## SnPbMgSe$_3$ (P3m1)
DFT-LDA results
unit cell volume: 146.1 Å³
number of formula units Z: 1
volume per atom: 24.36 Å³

## PbInLi$_2$ (P6$_3$/mmc)
PET-OMat-S (machine-learned potential) results
unit cell volume: 204.9 Å³
number of atoms in the cell: 8
volume per atom: 25.61 Å³

## Cd5ZnO6 (P-3m1)
MACE-MPA-0+D3(BJ) (machine-learned potential) results
unit-cell volume (Z = 1): 151.8 Å³

## SnTiSe$_4$ (Imma)
DFT (PBEsol) results
conventional cell volume: 578.0 Å³
number of atoms in the cell: 24

## SnNa$_6$Sb (P$\bar{6}$m2)
r2SCAN meta-GGA results
unit cell volume (24 atoms): 721.2 Å³

## Ti$_2$Fe$_4$BaO$_{11}$ (C2/c)
r²SCAN+U results
conventional cell volume: 800.6 Å³
number of formula units Z: 4
volume per atom: 11.12 Å³

## half-Heusler SnPdHf (F$\bar{4}$3m)
rev-vdW-DF2 results
unit cell volume: 252.4 Å³
number of formula units Z: 4

## Ga$_5$PtZr (P4/mmm)
PET-OMat-S (machine-learned potential) results
unit-cell volume: 125.1 Å³
number of formula units Z: 1

## GeSb$_2$Se$_4$ (R$\bar{3}$m)
r²SCAN+rVV10 results
conventional cell volume (hexagonal axes): 538.4 Å³
number of formula units Z: 3

## Al$_2$GaIn$_3$N$_6$ (P3m1)
DFT (PBEsol) results
unit cell volume: 156.8 Å³
number of atoms in the cell: 12

## CdGaSbTe (R3m)
r2SCAN meta-GGA results
unit cell volume (hexagonal axes, 12 atoms): 382.2 Å³
volume per atom: 31.85 Å³

## Ag$_2$B (Fm$\bar{3}$m)
r2SCAN meta-GGA results
unit cell volume (12 atoms): 175.2 Å³

## Ga$_4$NP$_2$As (P3m1)
WC results
cell volume (Z = 1): 150.7 Å³
volume per atom: 18.84 Å³

## Ag$_3$CuMg$_4$Sb$_4$ (Cc)
r2SCAN meta-GGA results
volume of the conventional unit cell (Z = 4): 1041 Å³
volume per atom: 21.68 Å³

## La$_4$SeSI$_4$ (R$\bar{3}$m)
r²SCAN+D4 results
cell volume V (hexagonal axes, Z = 3): 1063 Å³

## Pb$_2$AuNi (P$\bar{3}$m1)
r2SCAN meta-GGA results
conventional cell volume: 87.42 Å³
number of atoms in the cell: 4

## Nb3IBr7 (P3m1)
r²SCAN+rVV10 results
cell volume V: 305.1 Å³
number of formula units Z: 1

## PtNi7Si8 (Cm)
GFN1-xTB (tight binding) results
remark: doubtful: it relaxed to a cell whose proportions differ from the given one's by over 8%
cell volume (32 atoms): 455.8 Å³

## ordered Mg$_{0.25}$Cd$_{0.25}$Zn$_{0.5}$O (P3m1)
MACE-MPA-0 (machine-learned potential) results
cell volume V (8 atoms): 107.3 Å³

## HfZr5GaSb2 (Amm2)
PET-MAD-S 1.6 (machine-learned potential) results
volume of the unit cell (18 atoms): 396.7 Å³
volume per atom: 22.04 Å³

## IrRu3Rh6Ni2Al12 (Fmm2)
SevenNet-l3i5 (machine-learned potential) results
cell volume: 1281 Å³
number of atoms in the cell: 96
volume per atom: 13.34 Å³

## Zn$_7$Li$_9$N$_8$ (F$\bar{4}$3m)
r2SCAN meta-GGA results
volume of the conventional unit cell: 910.1 Å³
number of atoms in the cell: 96
volume per atom: 9.480 Å³

## ZnRu$_3$ (Pmmm)
r2SCAN meta-GGA results
cell volume V (4 atoms): 53.92 Å³

## ZnRhBa$_2$ (P6$_3$/mmc)
r²SCAN+rVV10 results
conventional cell volume: 280.3 Å³
number of formula units Z: 2